- triclinic CuBaF6 (space group P-1, no. 2): DFT (r2SCAN) volume 13 Å³ per atom
- tetragonal RuHfLa2As2O2 (space group P-4m2, no. 115): optB88-vdW calculated band gap 0.0 eV
- orthorhombic SnBeAsP (space group I2_12_12_1, no. 24), beryllium vacancy, in the growth that favours it most: r²SCAN with HSE06 band edges formation energy with Fermi level at valence band top (charge +2) 1.48 eV, formation energy with Fermi level at valence band top (charge +1) 1.71 eV, formation energy with Fermi level at valence band top (charge 0) 2.18 eV, formation energy with Fermi level at valence band top (charge -2) 3.30 eV
- HgZnTe2 (space group Pmn21): r²SCAN+rVV10 elastic constant (C11) 70.6 GPa, elastic constant (C12) 38.9 GPa, elastic constant (C13) 27.8 GPa, elastic constant (C22) 73.7 GPa, elastic constant (C23) 27.8 GPa, elastic constant (C33) 85.8 GPa
- K3As2Te4 (space group C2/c): r²SCAN+rVV10 electrons per atom (filled shells, Te 5s) 1.8, band centre from the Fermi level (filled shells, Te 5s) -10.40 eV, electrons per atom (filled shells, Te 5p) 4.6, band centre from the Fermi level (filled shells, Te 5p) -1.77 eV
- rhombohedral ErOF, conduction-band electrons: hybrid DFT (HSE06) Seebeck coefficient at 900 K (doping 1e+18 per cm³) -759 μV/K, Seebeck coefficient at 900 K (doping 1e+19 per cm³) -560 μV/K, Seebeck coefficient at 900 K (doping 1e+20 per cm³) -362 μV/K, Seebeck coefficient at 900 K (doping 1e+21 per cm³) -166 μV/K
- monoclinic ZrSi2O6(110) slab (space group C2/c, no. 15): DFT (r2SCAN) surface energy 1.0 J/m²
- Mo2GaC (space group C2/m): DFT (r2SCAN) shear modulus 97.9 GPa, Young's modulus 253 GPa, Poisson ratio 0.29, density 8.54 g/cm³, hydrostatic bulk modulus 200 GPa, universal anisotropy index 0.41; vs observed: Mo2GaC (P63/mmc): density 8.79 g/cm³ (theoretical density from lattice parameters)